Computed values

We ran r2SCAN on orthorhombic ordered ScSe0.25S0.75 in Cmmm and found that its heat of formation is -2.04 eV per atom.
We ran LDA on tetragonal ordered Cd0.2Zn0.8S0.2Se0.8 in I-4m2 and found that its heat of formation is -0.69 eV per atom.
When InNb2S4 in Imm2 is calculated with r2SCAN, the heat of formation is -1.14 eV per atom.
When monoclinic C13H12N4O in P21 is calculated with r2SCAN+rVV10, the heat of formation is -0.04 eV per atom.
When Sr3Al2O6 in C2/c is calculated with r2SCAN, the heat of formation is -3.16 eV per atom. When Sr3Al2O6 (Pa-3) is measured, the formation enthalpy is -3544.7 kJ/mol, or -3.3398 eV/atom (298 K).
When monoclinic KDy(SO4)2·H2O in P21/c is calculated with r2SCAN, the heat of formation is -2.04 eV per atom.
We ran r2SCAN on monoclinic La4SiSeS2 in P2/m and found that its heat of formation is -2.03 eV per atom.
When hexagonal La4Ni17Ru3 in P-62m is calculated with r2SCAN, the heat of formation is -0.17 eV per atom.
When tetragonal Pd3Al2 in I4/mmm is calculated with PBEsol, the heat of formation is -0.85 eV per atom.
We ran r2SCAN+rVV10 on orthorhombic Sn2IrO6 in Pbcn and found that its heat of formation is -1.53 eV per atom.
We ran HSE06+D3(BJ) on trigonal ordered Ga0.625Al0.375Se0.625S0.375 in P3m1 (remark: doubtful: it includes the strain energy of another functional's geometry) and found that its heat of formation is -0.78 eV per atom.
When tetragonal YSc4N5 in I4/m is calculated with LDA (remark: doubtful: it includes the strain energy of another functional's geometry), the heat of formation is -2.30 eV per atom.
When monoclinic CsNpO4 in P21/c is calculated with r2SCAN, the heat of formation is -2.64 eV per atom.
When tetragonal C14H6CoKN2O8 in I41/a is calculated with r2SCAN+rVV10, the heat of formation is -0.59 eV per atom.
We ran r2SCAN+rVV10 on LiLuTeS in P3m1 and found that its heat of formation is -1.73 eV per atom.
When orthorhombic Mo2CoP in Amm2 is calculated with PBEsol, the heat of formation is -0.35 eV per atom.
We ran OFR2 on tetragonal Ru3IrNiAl5 in P4mm and found that its heat of formation is -0.74 eV per atom.
We ran r2SCAN+rVV10 on monoclinic ordered Cs0.25K0.25Na0.5I in P2/m and found that its heat of formation is -1.57 eV per atom.
We ran LDA on tetragonal In4N3P in I-42m (remark: doubtful: it includes the strain energy of another functional's geometry) and found that its heat of formation is -0.21 eV per atom.
When trigonal PdNi5 in P-3m1 is calculated with PBEsol, the heat of formation is 0.07 eV per atom.
When La2ZnGa3 in Fmmm is calculated with r2SCAN, the heat of formation is -0.71 eV per atom.
When cubic TaFeNiAl in F-43m is calculated with r2SCAN, the heat of formation is -0.37 eV per atom.
We ran r2SCAN+D3(BJ)-ATM+SOC on monoclinic Ca4TeSIBr in P2/m and found that its heat of formation is -1.82 eV per atom.
We ran HSE06 on monoclinic Na2YBiSe4 in P2/m and found that its heat of formation is -1.36 eV per atom.